DFT results

Calculations on Sc2Ni2Be in C2/c, No. 15 with r2SCAN meta-GGA yield an energy above the hull (EAH) of 13 meV/atom, a cohesive energy of 4.64 eV per atom, a N(E_F) of 0.72 per eV per atom, a Sommerfeld constant without mass enhancement of 8.55 mJ/(mol K²) and a D_calc of 4.91 g/cc. With r2SCAN meta-GGA, we obtain for ZrPd5Zn in P4/mmm an energy above the hull (EAH) of 83 meV/atom, a cohesive energy of 4.56 eV per atom, a N(E_F) of 0.36 per eV per atom, a Sommerfeld constant without mass enhancement of 5.88 mJ/(mol K²) and a D_calc of 10.12 g/cc. With PBEsol+DMFT, we obtain for LiTaCoAl(110) in F-43m, No. 216 (4.2 Å slab) a Sommerfeld coefficient of 14.264 mJ/(mol K²). With r2SCAN meta-GGA, we obtain for YSiF7 in P21 a heat capacity at 50 K and constant volume of 26.1 J/(mol K), a heat capacity at 100 K and constant volume of 71.1 J/(mol K), a heat capacity at 200 K and constant volume of 136.8 J/(mol K), a heat capacity at 298 K and constant volume of 171.0 J/(mol K), a heat capacity at 600 K and constant volume of 207.9 J/(mol K) and a heat capacity at 1000 K and constant volume of 217.8 J/(mol K). With PBEsol+DMFT, we obtain for VSCl in C2/m, No. 12 (uniaxially strained by -2.4% along [010]) a Sommerfeld coefficient of 11.043 mJ/(mol K²). With r2SCAN+rVV10, we obtain for Ag2MnAlTe4 in I-4, No. 82 an energy above the hull (EAH) of 51 meV/atom, a cohesive energy of 3.26 eV per atom, a N(E_F) of 0.39 per eV per atom, a Sommerfeld constant without mass enhancement of 7.28 mJ/(mol K²), a D_calc of 5.53 g/cc and a formation energy with SOC of -0.306 eV per atom. With r2SCAN+U, we obtain for CaTaWO6 in P42nm, No. 102 a heat capacity at 50 K and constant volume of 25.2 J/(mol K), a heat capacity at 100 K and constant volume of 69.3 J/(mol K), a heat capacity at 200 K and constant volume of 135.0 J/(mol K), a heat capacity at 298 K and constant volume of 170.1 J/(mol K), a heat capacity at 600 K and constant volume of 207.0 J/(mol K) and a heat capacity at 1000 K and constant volume of 217.8 J/(mol K). Calculations on Ti2Cd in I4/mmm with PBEsol+DMFT yield a Sommerfeld coefficient of 6.693 mJ/(mol K²). Calculations on IrCo4Ni in P3m1, No. 156 with PBEsol+DMFT yield a Sommerfeld coefficient of 76.14 mJ/(mol K²). Calculations on A15 V3Si in Pm-3n (+2.25% shear strain between [110] and [001]) with PBEsol+DMFT yield a Sommerfeld coefficient of 23.472 mJ/(mol K²). In experiments on unstrained V3Si (A15, Pm-3n), the Sommerfeld coefficient is 58 mJ/(mol K²) (non-transforming cubic sample, normal state in 18-19 T field, low-temperature specific heat). With r2SCAN meta-GGA, we obtain for Rb4AmO4 in C2/m, No. 12 an energy above the hull (EAH) of 7 meV/atom, a cohesive energy of 3.69 eV per atom, a N(E_F) of 0.04 per eV per atom, a Sommerfeld constant without mass enhancement of 0.81 mJ/(mol K²), a D_calc of 5.51 g/cc and a formation energy with SOC of -1.886 eV per atom. With r2SCAN meta-GGA, we obtain for D023 Cu3Zn in I4/mmm an energy above the hull (EAH) of 0.0 meV/atom, a cohesive energy of 3.37 eV per atom, a N(E_F) of 0.24 per eV per atom, a Sommerfeld constant without mass enhancement of 2.24 mJ/(mol K²) and a D_calc of 8.93 g/cc.